{"formula": "Ta2Nb6V", "sg": "P-1", "xc": "r2SCAN meta-GGA", "magnetic moment per atom [μ_B/atom]": 0.00}
{"formula": "AcH2I", "sg": "P-3m1, trigonal", "xc": "r²SCAN+rVV10", "exfoliation energy normalised by in-plane area [meV Å⁻²]": 12.8}
{"formula": "MoNi2O15V4", "sg": "C2/m, monoclinic", "xc": "r²SCAN+U+rVV10", "modulus of rigidity [GPa]": 50, "Young's modulus (Y) [GPa]": 125}
{"formula": "chalcopyrite ZnSiP2", "sg": "I-42d", "case": "Si vacancy", "xc": "r²SCAN with HSE06 band edges", "remark": "further charges may be stable", "ZPL position for electron capture by a center of charge +1 [eV]": 1.14, "Franck–Condon shift for electron capture at charge +1 [eV]": 0.47, "mean phonon energy ħω for electron capture at q = +1 [meV]": 28, "lower limit on the Huang–Rhys factor for electron capture by a center of charge +1": 16.7, "classical CC-diagram barrier to nonradiative electron trapping by a defect of charge +1 [eV]": 0.24, "emission peak energy for radiative electron capture in charge state +1 [eV]": 0.67}
{"formula": "Ba2LaNbO6", "sg": "C2/m", "xc": "GGA-PBEsol", "lowest zone-centre optic mode frequency (negative when imaginary) [cm^-1]": 64.23, "orientationally averaged electronic relative permittivity εr,∞": 4.938, "long-wavelength refractive index n∞ averaged over polarisation directions": 2.222}
{"formula": "C4Gd4Ni13", "sg": "Cmmm, orthorhombic", "xc": "r2SCAN meta-GGA", "dNN(C–C) [angstrom]": 1.36, "NN Ni–C separation [angstrom]": 1.87, "dNN(Ni–Ni) [angstrom]": 2.40, "NN Gd–Ni separation [angstrom]": 2.63}
{"formula": "Pd5Al6", "sg": "Immm", "xc": "r2SCAN meta-GGA", "bare Drude plasma energy [eV]": 5.62, "minimum unscreened plasma energy over polarizations [eV]": 4.95, "first (lowest) plasmon energy [eV]": 2.48, "above-plasmon transparency window width [eV]": 0.00, "plasmonic quality factor −ε1/ε2 at 633 nm": 1.6, "absorptance averaged over the solar spectrum in the opaque limit [%]": 31}
{"formula": "hexagonal terbium indate", "sg": "P6_3cm, hexagonal", "case": "at 600 kelvin", "xc": "r2SCAN meta-GGA", "force from third-order IFCs as % of that from second-order IFCs at classical thermal displacements": 24, "four-phonon scattering as a percentage of all scattering of heat-carrying phonons": 7, "tunnelling contribution as a percentage of thermal conductivity": 10}
{"formula": "Ag2Ca3P4Sn2", "sg": "P-3m1, trigonal", "xc": "r²SCAN+rVV10", "heat of formation [eV atom⁻¹]": -0.69}
{"formula": "InOY4Zn", "sg": "Cmcm, orthorhombic", "xc": "r2SCAN meta-GGA", "4d orbital population per Y atom (occupied states)": 2.0, "normalized first moment of the occupied Y 4d projected density of states about EF [eV]": -1.72, "3d orbital population per Zn atom (occupied states)": 9.9, "normalized first moment of the occupied Zn 3d projected density of states about EF [eV]": -6.85, "5s orbital population per In atom (occupied states)": 1.2, "normalized first moment of the occupied In 5s projected density of states about EF [eV]": -5.64}
{"formula": "Mg2WMoO6", "sg": "P1", "xc": "r²SCAN+U", "C45 [GPa]": 2.7, "C46 [GPa]": 6.7, "C56 [GPa]": -8.1}
{"formula": "KAsP2O7", "sg": "P-1", "xc": "r2SCAN meta-GGA", "volume [A^3/atom]": 15.7}